Within r2SCAN+rVV10 with HSE06 band edges, TiN(100) (Fm-3m)/Ga2O3(100) (C2/m) (remark: this method failed a lab check: a barrier's change between two metals on one substrate) is found to have a Schottky barrier to the conduction band of -0.0758 eV and a Schottky barrier to the valence band of 4.24 eV. In the lab, TiN on Ga2O3 (β) shows a Schottky barrier for electrons of 0.98 eV (3e+17 carriers per cm³, n-type, TiN by ALD at 350 C, ideality factor 1.09, I-V). Within r2SCAN with HSE06 band edges, WNi4 on ZnS(110) (remark: this method failed its lab check) is found to have a Schottky barrier to the conduction band of 1.35 eV and a Schottky barrier to the valence band of 2.01 eV. Within r2SCAN+rVV10 with HSE06 band edges, Au(001) on YF3(111) (β-YF3 structure) is found to have a Schottky barrier to the conduction band of 4.86 eV. PtGa2 on InAlP2(110) was studied in r2SCAN with HSE06 band edges (remark: this method failed a lab check: a barrier's change between two contacts on one III–V crystal; this method failed a lab check: a barrier's change between two nitrides or other such compounds on Si or Ge), where its Schottky barrier to the conduction band equals 1.16 eV and its Schottky barrier to the valence band equals 1.07 eV.